DFT results

[r²SCAN, from the Fermi surface] PbZr4C3 (R-3m): mean plasma frequency = 4.09 eV
[r²SCAN+rVV10, from the Fermi surface] ScTe (Fm-3m): mean plasma frequency = 5.19 eV
[r²SCAN, from the Fermi surface] VScB4 (P6/mmm): mean plasma frequency = 3.86 eV
[r²SCAN, from the Fermi surface] HfTa4AlGe2 (I4/mcm): mean plasma frequency = 2.95 eV
[r²SCAN, from the Fermi surface] SrRh2B2 (Fddd): mean plasma frequency = 2.32 eV
[r²SCAN, from the Fermi surface] AgAuZn2 (P4/mmm): mean plasma frequency = 9.14 eV
[r²SCAN+rVV10, from the Fermi surface] NiAs-type BiPt: mean plasma frequency = 7.27 eV
[r²SCAN+rVV10, from the Fermi surface] Co2BaN2 (I4/mcm): mean plasma frequency = 2.03 eV
[r²SCAN+rVV10, from the Fermi surface] BiCu (Pmma): mean plasma frequency = 4.85 eV
[r²SCAN, from the Fermi surface] IrRu2W (P4/mmm): mean plasma frequency = 6.22 eV
[r²SCAN, from the Fermi surface] WC-type HfS: mean plasma frequency = 1.03 eV